- rhombohedral ordered Bi2Te1.5S1.5 (R3m): HSE06+D3 cell volume (hexagonal axes) 848.1 Å³, number of atoms in the cell 30